Computed values

DFT (r2SCAN) gives Hf$_7$ZrO$_{16}$ (space group #1) (remark: signs depend on the cell's orientation) a Pockels coefficient (r31) of -4.87 pm/V, a Pockels coefficient (r32) of 4.77 pm/V, a Pockels coefficient (r61) of -3.16 pm/V, a Pockels coefficient (r62) of 3.09 pm/V, a Pockels coefficient (r12) of -2.44 pm/V and a Pockels coefficient (r21) of 2.19 pm/V.
r2SCAN+rVV10 gives amorphous Se-As-Ge (27 at.% As and 18 at.% Ge, balance Se) (remark: a learned potential made the glass; this method failed its lab check; its conductivities tend to be low) a Allen-Feldman thermal conductivity (100 K) of 0.129 W/(m K), a Allen-Feldman thermal conductivity (150 K) of 0.138 W/(m K), a Allen-Feldman thermal conductivity (200 K) of 0.142 W/(m K), a Allen-Feldman thermal conductivity (250 K) of 0.144 W/(m K), a Allen-Feldman thermal conductivity (400 K) of 0.146 W/(m K) and a Allen-Feldman thermal conductivity (500 K) of 0.147 W/(m K).
r2SCAN+D3 gives amorphous As15Ge10Sb10Te65 (remark: a learned potential made the glass) a formation energy of 0.063 eV/atom.
DFT (r2SCAN) predicts that the 119Sn Mössbauer spectrum of NaBiSn2S4 (space group Fmm2) has an isomer shift against CaSnO3 or SnO2 (Sn) of 3.76 mm/s, a quadrupole splitting (Sn) of -0.26 mm/s, a field gradient Vzz (Sn) of 2.87 ×10²¹ V/m² and a field gradient's asymmetry (Sn) of 0.68.
PET-MAD-S 1.6 (machine-learned potential) gives B$_4$AlP$_3$As$_2$ (space group #160) (remark: without LO-TO splitting) a highest zone-center phonon of 746 cm-1.
DFT (r2SCAN) predicts that Rb$_3$OI (space group #221) (remark: without LO-TO splitting) has a highest zone-center phonon of 165 cm-1.
DFT (r2SCAN) gives La$_2$Mg$_6$Ga$_3$ (space group #189) a plasma frequency of 2.95 eV, a rms Fermi velocity of 3.95 ×10⁵ m/s, a resistivity times mean free path of 23.7 ×10⁻¹⁶ Ω m², a lowest plasma frequency of 2.64 eV, a highest plasma frequency of 3.48 eV and a resistivity times mean free path along best axis of 16.3 ×10⁻¹⁶ Ω m².
DFT (r2SCAN) predicts that GdInO$_3$ (space group #164) (2 + 2 superlattice) has a hole mass (harmonic mean over directions) of 0.813 m_e and a largest spin moment on one atom of 6.747 μB.